Computed values

formula & symmetry & theory & remark & result \\
\hline
α-Ti$_3$C$_2$Si & - & SevenNet-l3i5 (machine-learned potential) & - & volume of the conventional unit cell (12 atoms) 145.2 Å³ \\
ZrSnSe4 & I-4 & GGA-PBEsol & - & volume of the conventional unit cell 361.5 Å³; number of formula units Z 2; volume per atom 30.13 Å³ \\
Pb$_2$HgCl$_4$ & C2/m & r²SCAN+rVV10 & - & unit-cell volume 474.5 Å³; number of atoms in the cell 14; volume per atom 33.89 Å³ \\
SrCaNi$_2$Si$_2$ & P4mm & OFR2 & - & unit cell volume 117.2 Å³; number of formula units Z 1 \\
ordered Hg$_{0.2}$Mg$_{0.8}$O & I4/mmm & r2SCAN meta-GGA & - & cell volume 215.2 Å³; number of atoms in the cell 20 \\
CrMnPt4Al2 & P4/mmm & GGA-PBEsol & not the ground state & unit-cell volume 113.4 Å³; number of formula units Z 1; volume per atom 14.18 Å³ \\
B2NSb & R3m & DFT-LDA & - & volume of the conventional unit cell (hexagonal axes) 280.4 Å³; number of atoms in the cell 24; volume per atom 11.68 Å³ \\
Pb$_3$GeSn$_2$ & P3m1 & DFT-LDA & - & unit cell volume 198.9 Å³; number of formula units Z 1 \\